Computed values

Formula & Space group & Functional & Result \\
\hline
LaLuSc2O6 & Pm & r2SCAN & volume of the conventional unit cell 130.1 Å³; number of formula units Z 1 \\
Hf$_{3}$Se$_{8}$Zr & P$\bar{4}$2m & SevenNet-0+D3(BJ) (machine-learned potential) & unit-cell volume 275.3 Å³; number of formula units Z 1 \\
KLaZr2O6 & Pmm2 & SCAN & unit cell volume 141.6 Å³; number of formula units Z 1 \\
AlN & Fm-3m & r2SCAN & cell volume 65.64 Å³; number of atoms in the cell 8 \\
S$_{2}$Sc$_{2}$Te & I4/mmm & r2SCAN & volume of the conventional unit cell (10 atoms) 236.5 Å³; volume per atom 23.65 Å³ \\
Cr$_{4}$Ta$_{11}$ & P4$_{2}$/mnm & r2SCAN & unit cell volume (30 atoms) 505.2 Å³; volume per atom 16.84 Å³ \\
As$_{2}$BaLi$_{4}$ & R$\bar{3}$m & SevenNet-0+D3(BJ) (machine-learned potential) & cell volume (hexagonal axes) 413.7 Å³; number of formula units Z 3 \\
Li2SrSnSe4 & I-42m & r²SCAN+rVV10 & volume of the unit cell 403.4 Å³; number of atoms in the cell 16 \\
GeAs2Se4 & Cm & rev-vdW-DF2 & volume of the unit cell (14 atoms) 321.9 Å³ \\
In3Ga4AlSb8 & Pm & PBEsol & cell volume (16 atoms) 494.4 Å³ \\
AlBN$_{2}$ & C2 & SevenNet-0 (machine-learned potential) & volume of the unit cell 220.0 Å³; number of atoms in the cell 24 \\
CuNi$_{3}$Pd$_{2}$ & C2/m & r2SCAN & unit cell volume 294.7 Å³; number of atoms in the cell 24; volume per atom 12.28 Å³ \\